Q: What does r²SCAN + SOC give for monoclinic Al₂Ca₃P₄ (C2/c)?
A: The relaxation-time-normalized electrical conductivity of the undoped crystal at 900 K is 0.00034 ×10¹⁸ per Ω m s.

Task: estimate the DFT (r2SCAN) result for Sc10Ga3Sb3 (P-62m).
Answer: Sc 3d PDOS per atom integrated over occupied states 1.8, scandium 3d band centre (filled states only, Fermi level at zero) -1.49 eV, Ga 4s PDOS per atom integrated over occupied states 1.3, gallium 4s band centre (filled states only, Fermi level at zero) -6.18 eV, Ga 4p PDOS per atom integrated over occupied states 2.9 and gallium 4p band centre (filled states only, Fermi level at zero) -1.67 eV

Task: estimate the hybrid DFT (HSE06) result for tetragonal UCs₂SBr₅ (I4mm).
Answer: maximum absolute local magnetic moment on U (atomic-sphere integration) 1.12 μ_B and maximum absolute local magnetic moment on S (atomic-sphere integration) 0.11 μ_B

Task: estimate the r²SCAN+U result for orthorhombic TiUF₆ (Immm).
Answer: ΔEf -3.8 eV atom⁻¹

Q: What does r²SCAN+rVV10 give for triclinic C₁₈H₂₈N₄O₈ (P1̄)?
A: The volume is 9 Å³ per atom.

Q: What does r²SCAN+rVV10 with HSE06 band edges give for a S substitutional on O in triclinic ZnC₆H₂O₄N₂·2H₂O (P1̄) (2i site at (0.34, 0.63, 0.32))?
A: The unpaired electron number in the q = +1 state is 1 and the unpaired electron number in the q = 0 state is 0.00.

Task: estimate the SevenNet-l3i5 (machine-learned potential) result for RbAg2RhF6 (R-3) (+0.8% biaxial strain in the (11-20) plane).
Answer: elastic strain energy 0.235 meV/atom and avg. in-plane stress (+ = tension) 0.271 GPa

Task: estimate the DFT (PBEsol) result for a neutral H interstitial defect in monoclinic copper(I) chromite (CuCrO₂) (C2/m) (32-atom supercell, referenced to the pure elements).
Answer: energy of formation 0.7 eV

Q: What does r²SCAN+U give for K2BaUF8 (I-4m2)?
A: The energy above hull (E_hull) is 11 meV/atom and the theoretical density is 4.73 g cm⁻³.

Task: estimate the r²SCAN+rVV10 with HSE06 band edges result for a Co substitutional on B in hexagonal boron nitride.
Answer: ZPL of the conduction-band-to-defect transition (initial charge state +1) 4.00 eV, lattice relaxation energy for electron capture by the +1 charge state 0.41 eV, mean energy of the phonons coupled to electron capture by a center of charge +1 113 meV, lower bound to the Huang-Rhys S factor for electron capture at a centre in charge state +1 3.7, classical energy barrier to non-radiative electron capture by the defect in charge state +1 7.76 eV and luminescence peak if a centre of charge +1 captures an electron radiatively 3.58 eV

Q: What does r²SCAN shifted to the HSE06 gap + SOC give for monoclinic Bi₄SeS₅ (C2/m)?
A: The calculated excess of the optical onset over the energy gap is 0.00 eV, the photon energy at which the direct absorption coefficient reaches 10 μm⁻¹ is 1.12 eV, the direct-transition absorption coefficient α(589 nm) is 53 per μm and the maximum theoretical PV efficiency for a 0.5-micrometer-thick absorber (direct absorption only) is 13.6 %.

Task: estimate the r²SCAN+rVV10 result for monoclinic ZrCe₂Tl₃Se₆ (C2/m).
Answer: largest magnetic moment from the spin density integrated over an atomic sphere 1.06 μ_B

Q: What does r²SCAN+rVV10 give for triclinic C₁₃H₁₂Cl₂N₄OS (P1̄)?
A: The zz component of the O electric-field-gradient tensor in its principal axis system is -16.4 ×10²¹ V/m², the EFG asymmetry parameter η at the O site is 0.95, the magnitude of the O quadrupole coupling constant is 10.1 MHz, the frequency of the uppermost O NQR line is 2.70 MHz, the zz component of the S electric-field-gradient tensor in its principal axis system is -25.0 ×10²¹ V/m² and the EFG asymmetry parameter η at the S site is 0.67.

Q: What does DFT (r2SCAN) give for the (110) surface of V3Te (Pm-3n) (ending in half a plane of Te over V)?
A: The specific surface energy is 1.7 J/m2.

Q: What does DFT (r2SCAN) give for monoclinic Ag₂Pd₃Ca₄ (C2/m)?
A: The L* value is 80, the CIELAB a* is 0.00, the b* coordinate in CIELAB colour space is 13 and the C* is 13.

Task: estimate the DFT (r2SCAN) result for cubic Tl₁₈MgNa₁₄K₆ (Pm3̄).
Answer: dNN(Mg–Tl) 3.15 Å, dNN(Na–Tl) 3.22 Å and dNN(K–Tl) 3.67 Å

Task: estimate the r²SCAN+rVV10 with HSE06 band edges result for S vacancy in ZrS3 (Cmcm) (site 8g at 0.2 0.91 0.25, in the growth that favours it most).
Answer: charge-state 0 formation energy (EF at the VB maximum) 0.28 eV

Task: estimate the r²SCAN+rVV10 result for glassy Al₀.₃₄Nb₀.₁₁Te₀.₅₅O₁.₈₉ (remark: a learned potential made the glass).
Answer: density (d) 4.712 g cm⁻³, Young modulus 59.100 GPa, average cation coordination 4.307, average distance between bonded atoms 1.895 Å and formation energy -1.960 eV atom⁻¹

Task: estimate the DFT (r2SCAN) result for MnZn13 (C2/m).
Answer: distance between nearest zinc atoms 2.55 Å and dNN(Mn–Zn) 2.75 Å

Q: What does DFT (r2SCAN) give for monoclinic TiSc₅C₄ (C2/m)?
A: The K0 is 117 GPa.

Q: What does DFT (r2SCAN) give for a neutral As-on-Pd antisite (next to 3 As, 8 Pd and 1 Pt) in triclinic Pd₈PtAs₂ (P1̄) (33-atom supercell, referenced to the pure elements)?
A: The energy of formation is 0.2 eV.

Task: estimate the r²SCAN+U result for monoclinic MoCaSbO₆ (C2/c).
Answer: energy above hull (E_hull) 101 meV/atom, theoretical density 4.90 g cm⁻³ and formation energy per atom including spin-orbit coupling -2.208 eV atom⁻¹

Q: What does DFT (r2SCAN) give for LaAg5F8 (I-4m2)?
A: The Pugh's ductility index (B/G) is 8.64, the longitudinal speed of sound is 3.67 km s⁻¹, the shear sound velocity is 1.16 km s⁻¹, the average acoustic velocity is 1.32 km s⁻¹, the Debye temperature TD is 159 K and the minimum lattice thermal conductivity is 0.54 W/m·K.

Task: estimate the r²SCAN+rVV10 and r²SCAN result for SnHPO4 (P21/c).
Answer: dimensionless Fröhlich coupling strength for electrons 4.08, electron-polaron binding energy Eb 193 meV, polaron effective mass m*p (electron) 2.1 m₀, dimensionless Fröhlich hole–phonon coupling constant 5.39, hole polaron binding energy 257 meV and average energy of the polar longitudinal-optic modes 44 meV